V5GaB2 (space group No. 140) / r²SCAN / unit cell volume (Z = 4): 365.8 Å³
Pd2RhAl3 (space group No. 164) / PET-OMAD-S (machine-learned potential) / unit cell volume (Z = 1): 82.43 Å³ / volume per atom: 13.74 Å³
Ni2AuSb (space group No. 225) / revPBE / cell volume (Z = 4): 243.4 Å³
Th2HTe3 (space group No. 72) / r²SCAN / unit cell volume: 689.0 Å³ / number of formula units Z: 4 / volume per atom: 28.71 Å³
Hf2WC2N (space group No. 44) / PBEsol / cell volume: 135.4 Å³ / number of formula units Z: 2 / volume per atom: 11.29 Å³
BaSrCaLaTe4 (space group No. 10) / HSE12s / unit cell volume (8 atoms): 290.6 Å³ / volume per atom: 36.32 Å³
Al5PBi2Sb2 (space group No. 160) / r²SCAN / unit cell volume (hexagonal axes, 30 atoms): 856.9 Å³
UB6O12 (space group No. 148) / r²SCAN / unit cell volume (hexagonal axes): 815.7 Å³ / number of atoms in the cell: 57
Li2Mg2In (space group No. 166) / r²SCAN / volume of the conventional unit cell (hexagonal axes, Z = 3): 305.2 Å³ / volume per atom: 20.35 Å³
Rb2LiVBr6 (space group No. 12) / r2SCAN+U+rVV10 / unit cell volume: 585.2 Å³ / number of formula units Z: 2
indium(II) telluride-II / revTPSS / unit cell volume: 236.2 Å³ / number of atoms in the cell: 8
SnZnHg2S4 (space group P-42m) / PBEsol / unit-cell volume (8 atoms): 201.9 Å³
In2Cu (space group No. 15) / HSE06 / unit cell volume: 247.9 Å³ / number of atoms in the cell: 12
AuCu3-type YPd3 / r²SCAN / volume of the conventional unit cell (Z = 1): 68.68 Å³ / volume per atom: 17.17 Å³
tin(II) tetrachloroaluminate (space group No. 15) / r2SCAN+rVV10 / cell volume V (Z = 4): 1217 Å³
InBNP (space group No. 156) / PBEsol / unit cell volume: 54.83 Å³ / number of atoms in the cell: 4 / volume per atom: 13.71 Å³